With DFT-PBE, we obtain for Rb4SnO4 (space group P-1) a unit-cell volume (18 atoms) of 426.2 Å³ and a volume per atom of 23.68 Å³.
With DFT-PBEsol, we obtain for Al₂CuTi₃ (space group No. 10) a unit-cell volume of 90.40 Å³ and a number of formula units Z of 1.
Calculations on Pa₂SrO₆ (space group No. 65) with DFT-r2SCAN yield a unit-cell volume of 487.1 Å³ and a number of atoms in the cell of 36.
With DFT-r2SCAN, we obtain for MoYO₄ (space group No. 2) a unit-cell volume of 157.1 Å³ and a number of atoms in the cell of 12.
Calculations on Ni₃PtO₈B₂ (space group No. 12) with r²SCAN+U yield a unit-cell volume of 269.6 Å³ and a number of atoms in the cell of 28.
Calculations on IrRuTiMg (space group No. 216) with DFT-HSE06 yield a unit-cell volume of 229.9 Å³ and a number of atoms in the cell of 16.
With PET-OMAD-S (machine-learned potential), we obtain for W₃TaCN₃ (space group No. 8) a unit-cell volume (16 atoms) of 194.8 Å³ and a volume per atom of 12.17 Å³.
With DFT-r2SCAN, we obtain for ThAl₂BaO₆ (space group No. 123) a unit-cell volume (Z = 1) of 112.0 Å³.
With SCAN, we obtain for CuNiRh₄ (space group No. 156) (remark: doubtful: the cell isn't fully relaxed) a unit-cell volume of 77.59 Å³, a number of atoms in the cell of 6 and a volume per atom of 12.93 Å³.
With PBE+D3(BJ), we obtain for BiSbSeTe₂ (space group No. 12) a unit-cell volume (20 atoms) of 615.1 Å³.
With DFT-r2SCAN, we obtain for Co₃ZrB (space group No. 221) a unit-cell volume (5 atoms) of 57.65 Å³ and a volume per atom of 11.53 Å³.
With DFT-r2SCAN, we obtain for C15 Ir₂Ca a unit-cell volume of 427.0 Å³ and a number of formula units Z of 8.
With r²SCAN+U, we obtain for Ca2LaMoO6 (space group P21/c) a unit-cell volume of 275.8 Å³ and a number of atoms in the cell of 20.
Calculations on ordered Ga₀.₇₅Al₀.₂₅P₀.₅Sb₀.₅ (space group No. 38) with revPBE yield a unit-cell volume of 412.8 Å³ and a number of atoms in the cell of 16.
With PET-OMat-S (machine-learned potential), we obtain for Ag₂CuRh (space group No. 123) a unit-cell volume (Z = 1) of 61.22 Å³.
With AM05, we obtain for MnMo₂Ti (space group No. 216) a unit-cell volume of 223.4 Å³, a number of atoms in the cell of 16 and a volume per atom of 13.96 Å³.
With PET-OMAD-S (machine-learned potential), we obtain for InCaAs (space group No. 129) a unit-cell volume (6 atoms) of 158.6 Å³.
With r²SCAN+rVV10, we obtain for Mn2SCl2 (space group P-3m1) a unit-cell volume of 101.4 Å³ and a number of atoms in the cell of 5.
Calculations on Li2EuNdSi3 (space group Cmcm) with PBE+U yield a unit-cell volume of 578.8 Å³ and a number of atoms in the cell of 28.
With PET-OMAD-S (machine-learned potential), we obtain for half-Heusler PdScSb (space group No. 216) a unit-cell volume (12 atoms) of 249.1 Å³.
Calculations on PtMgCu₂O₄ (space group No. 10) with r²SCAN+U yield a unit-cell volume (8 atoms) of 93.84 Å³.
With B3LYP, we obtain for barium zinc diphosphate (space group No. 2) a unit-cell volume (Z = 2) of 307.1 Å³.
Calculations on ZnSrOTe (space group No. 160) with DFT (LDA) yield a unit-cell volume (hexagonal axes, Z = 3) of 262.8 Å³.
Calculations on Mo3Ge2 (space group Pnma) with DFT-r2SCAN yield a unit-cell volume (Z = 4) of 316.0 Å³ and a volume per atom of 15.80 Å³.
With MACE-MPA-0 (machine-learned potential), we obtain for SnCuAg₂ (space group No. 31) a unit-cell volume of 142.3 Å³ and a number of atoms in the cell of 8.
Calculations on LuPtP (space group F-43m) with HSEsol yield a unit-cell volume of 222.4 Å³ and a number of formula units Z of 4.
With r²SCAN+rVV10, we obtain for stannic selenide (space group No. 122) a unit-cell volume (Z = 4) of 368.5 Å³.
Calculations on Bi₁₂Ir₄Ba (space group No. 204) with r²SCAN+rVV10 yield a unit-cell volume (34 atoms) of 937.4 Å³.
With SevenNet-l3i5 (machine-learned potential), we obtain for ordered MgSiP₁.₅Sb₀.₅ (space group No. 5) a unit-cell volume (16 atoms) of 372.9 Å³ and a volume per atom of 23.31 Å³.
With r²SCAN+rVV10, we obtain for K2S5 (space group P212121) a unit-cell volume of 711.2 Å³ and a number of formula units Z of 4.
Calculations on BiGdOSe₂ (space group No. 129) with r²SCAN+rVV10 yield a unit-cell volume (Z = 2) of 236.1 Å³ and a volume per atom of 23.61 Å³.
Calculations on ferric antimonate (space group No. 109) with DFT-PBEsol yield a unit-cell volume (Z = 4) of 264.2 Å³ and a volume per atom of 11.01 Å³.